DFT results

When CaZnGa (Imm2) is calculated with r²SCAN, the net magnetic moment μ is 0.0 μB/atom.
We ran r²SCAN on TiCoPd2 (P4/mmm) and found that its net magnetic moment μ is 0.2 μB/atom.
When Tl3Sr2UTe6 (C2/m) is calculated with r²SCAN+rVV10, the net magnetic moment μ is 0.0 μB/atom.
We ran r²SCAN on Zr3CoAl3Ge2 (P-62m) and found that its net magnetic moment μ is 0.2 μB/atom.